Computed values

Ca2ScAsS2 [I4/mmm]
functional: the RPA on formation and cohesion (on r2SCAN's orbitals)
formation energy by the RPA: -2.05 eV per atom
cohesive energy by the RPA: 4.60 eV per atom

orthorhombic NaLi2In6 [Immm]
functional: the RPA on formation and cohesion (on r2SCAN's orbitals)
remark: from fcc In
formation energy by the RPA: -0.17 eV per atom

LaWN3 [R3c]
functional: the RPA on formation and cohesion (on r2SCAN's orbitals)
formation energy by the RPA: -1.02 eV per atom

antiperovskite Ba3SnO
functional: the RPA on formation and cohesion (on r2SCAN's orbitals)
remark: from white Sn
formation energy by the RPA: -1.62 eV per atom